Ag3Li13 (space group Pm-3m, cubic) (temperature: 300) was studied in self-consistent phonons (a learned potential corrected by r²SCAN, on DFT's structure as the potential relaxed it when warm), where its S_vib (300 K, SCPH, r2SCAN-corrected MLIP) equals 475 J/(mol K), its SCPH stabilisation temperature with a machine-learned force field corrected to the r2SCAN level equals 110 K and its degree of anharmonicity σ at 300 K from SCPH with a machine-learned potential corrected to r2SCAN, neglecting zero-point vibrations equals 0.34.

ordered CuMg2.5Cd1.5I9 (space group P321, trigonal) (temperature: 300) was studied in self-consistent phonons (a learned potential corrected by r²SCAN+rVV10, on DFT's structure as the potential relaxed it when warm), where its S_vib (300 K, SCPH, r2SCAN-corrected MLIP) equals 652 J/(mol K), its SCPH stabilisation temperature with a machine-learned force field corrected to the r2SCAN level equals 0.0 K and its degree of anharmonicity σ at 300 K from SCPH with a machine-learned potential corrected to r2SCAN, neglecting zero-point vibrations equals 0.33.

Within self-consistent phonons (a learned potential corrected by r²SCAN, on DFT's structure as the potential relaxed it when warm), Mo3Al2C (space group P4132) (temperature: 300) is found to have a S_vib (300 K, SCPH, r2SCAN-corrected MLIP) of 148.8 J/(mol K) and a degree of anharmonicity σ at 300 K from SCPH with a machine-learned potential corrected to r2SCAN, neglecting zero-point vibrations of 0.25.

Heusler CuAuZn2 (space group Fm-3m) (temperature: 300) was studied in self-consistent phonons (a learned potential corrected by r²SCAN, on DFT's structure as the potential relaxed it when warm), where its S_vib (300 K, SCPH, r2SCAN-corrected MLIP) equals 168.8 J/(mol K), its SCPH stabilisation temperature with a machine-learned force field corrected to the r2SCAN level equals 410 K and its degree of anharmonicity σ at 300 K from SCPH with a machine-learned potential corrected to r2SCAN, neglecting zero-point vibrations equals 0.40.

MgCu2SiSeS3 (space group Cm, monoclinic) was studied in self-consistent phonons (a learned potential corrected by r²SCAN, on DFT's structure as the potential relaxed it when warm), where its S_vib (300 K, SCPH, r2SCAN-corrected MLIP) equals 232.0 J/(mol K), its SCPH lattice vibrational free energy at 300 K (r2SCAN-corrected machine-learned force field) equals -3.0 meV atom⁻¹, its volume at 300 K from SCPH with an r2SCAN-corrected machine-learned potential equals 19.56 A^3/atom and its vibrational anharmonicity σ at 300 K calculated by SCPH with an r2SCAN-corrected machine-learning force field equals 0.26.

Within self-consistent phonons (a learned potential corrected by r²SCAN+rVV10, on DFT's structure as the potential relaxed it when warm), TlSe-type InTlSe2 (temperature: 300) is found to have a S_vib (300 K, SCPH, r2SCAN-corrected MLIP) of 191.2 J/(mol K), a SCPH stabilisation temperature with a machine-learned force field corrected to the r2SCAN level of 0.0 K and a degree of anharmonicity σ at 300 K from SCPH with a machine-learned potential corrected to r2SCAN, neglecting zero-point vibrations of 0.25.

Rb2PO3 (space group C2/m, monoclinic) (temperature: 300) was studied in self-consistent phonons (a learned potential corrected by r²SCAN+rVV10, on DFT's structure as the potential relaxed it when warm), where its S_vib (300 K, SCPH, r2SCAN-corrected MLIP) equals 165.0 J/(mol K), its SCPH stabilisation temperature with a machine-learned force field corrected to the r2SCAN level equals 0.0 K and its degree of anharmonicity σ at 300 K from SCPH with a machine-learned potential corrected to r2SCAN, neglecting zero-point vibrations equals 0.22.

Within self-consistent phonons (a learned potential corrected by r²SCAN, on DFT's structure as the potential relaxed it when warm), Cu2Ti3 (space group I4/mmm, tetragonal) (temperature: 300) is found to have a S_vib (300 K, SCPH, r2SCAN-corrected MLIP) of 156.5 J/(mol K), a SCPH stabilisation temperature with a machine-learned force field corrected to the r2SCAN level of 0.0 K and a degree of anharmonicity σ at 300 K from SCPH with a machine-learned potential corrected to r2SCAN, neglecting zero-point vibrations of 0.23.